Simulation summary

| formula | symmetry | functional | total magnetic moment per formula unit [μB] |
|---|---|---|---|
| Lu₂Fe₃Al | R3̄m | r²SCAN | 0.00 |
| Sn4TeS3 | Pmn21 | r2SCAN+rVV10 | 0.00 |
| Hg₂SnGeP₄ | I4̄ | r2SCANh | 0.00 |
| YAg16Ga7B8S32 | I-4 | r2SCANh | 0.00 |